Calculated properties

crystal, symmetry, measured, theory, remark, result
MgMnP2O7, "P-1, no. 2", -, r²SCAN+U, -, Neel temperature 3.5 K; mean field temperature 6.1 K; Curie Weiss temperature -8.5 K; magnon bandwidth 0.72 meV; fastest magnon speed 0.44 km/s; slowest magnon speed 0.09 km/s
Gd2SiBr2, "P-3m1, no. 164", -, r²SCAN+rVV10, -, Neel temperature 20 K; mean field temperature 37 K; Curie Weiss temperature -68 K; magnon bandwidth 3.9 meV; fastest magnon speed 2.0 km/s; slowest magnon speed 0.66 km/s
Hf-Ti-Rh compound HfTi4Rh, "C2/m, no. 12", -, r²SCAN, "The state that began with all its spins parallel has lost its moments, and lies 2.7 meV per spin above this order in r2SCAN, which is far less than parallel spins do in the model. So its spins don't follow the model, and none of these values can be relied on", Neel temperature 61 K; mean field temperature 90 K; Curie Weiss temperature -44 K; magnon bandwidth 167 meV; fastest magnon speed 45 km/s; slowest magnon speed 23 km/s
MoOF, "P3m1, no. 156", -, r²SCAN+U+rVV10, -, Neel temperature 108 K; mean field temperature 137 K; Curie Weiss temperature 1.4 K; magnon bandwidth 29 meV; fastest magnon speed 7.1 km/s; slowest magnon speed 4.9 km/s
Mn2OF3, "Pnma, no. 62", -, r²SCAN+U, -, Neel temperature 58 K; mean field temperature 210 K; Curie Weiss temperature 90 K
MnTiS4 (manganese titanium sulfide), "P2/m, no. 10", -, r²SCAN+rVV10, -, Neel temperature 63 K; mean field temperature 123 K; Curie Weiss temperature 8.4 K; magnon bandwidth 43 meV; fastest magnon speed 8.4 km/s; slowest magnon speed 2.3 km/s
W-Co-Ni compound WCo2Ni, "I4/mmm, no. 139", -, r²SCAN, "The state that began with all its spins parallel has moments of quite other sizes, and lies 18 meV per spin above this order in r2SCAN, which is far less than in the model. So its spins don't follow the model, and none of these values can be relied on", Neel temperature 228 K; mean field temperature 282 K; magnon bandwidth 181 meV
Sr2CoSbO6, "P2_1/c, no. 14", Sr2CoSbO6 (ordered double perovskite): Néel temperature = 40 K (approximate), r²SCAN, -, Neel temperature 91 K; mean field temperature 147 K; Curie Weiss temperature -291 K; magnon bandwidth 31 meV; fastest magnon speed 18 km/s; slowest magnon speed 6.5 km/s
GaV2O5, C2/c, -, r²SCAN+U, -, Neel temperature 83 K; mean field temperature 176 K; Curie Weiss temperature 54 K; magnon bandwidth 119 meV; fastest magnon speed 7.0 km/s; slowest magnon speed 3.5 km/s
AgCdCl6 (silver cadmium chloride), "P-1, no. 2", -, r²SCAN+rVV10, -, Neel temperature 6.4 K; mean field temperature 20 K; Curie Weiss temperature -18 K; magnon bandwidth 11 meV; fastest magnon speed 10 km/s
NaBiMnCl6 (sodium bismuth manganese chloride), "P-31c, no. 163", -, r²SCAN+U+rVV10, -, Neel temperature 0.82 K; mean field temperature 1.2 K; Curie Weiss temperature -1.3 K; magnon bandwidth 0.13 meV; fastest magnon speed 0.12 km/s; slowest magnon speed 0.05 km/s
TlMnScSe3 (thallium manganese scandium selenide), "Cmcm, no. 63", -, r²SCAN, -, Neel temperature 153 K; mean field temperature 332 K; Curie Weiss temperature -436 K; magnon bandwidth 41 meV; fastest magnon speed 24 km/s
GdBi2O4Cl, P4/mmm, -, r²SCAN, -, Neel temperature 0.88 K; mean field temperature 2.3 K; Curie Weiss temperature -4.1 K; magnon bandwidth 0.17 meV; fastest magnon speed 0.063 km/s; slowest magnon speed 0.02 km/s
K4FeO4 (potassium iron oxide), "P-1, no. 2", -, r²SCAN+U, -, Neel temperature 3.6 K; mean field temperature 6.0 K; Curie Weiss temperature 0.98 K; magnon bandwidth 1.2 meV; fastest magnon speed 0.38 km/s; slowest magnon speed 0.08 km/s
RhIrO4 (rhodium iridium oxide), "Cmmm, no. 65", -, r²SCAN, -, Neel temperature 38 K; mean field temperature 43 K; Curie Weiss temperature 13 K; magnon bandwidth 78 meV; fastest magnon speed 19 km/s; slowest magnon speed 15 km/s
C6H8CoO4, "P2/c, no. 13", -, r²SCAN+rVV10, -, Neel temperature 8.7 K; mean field temperature 23 K; Curie Weiss temperature -23 K; magnon bandwidth 3.9 meV; fastest magnon speed 2.3 km/s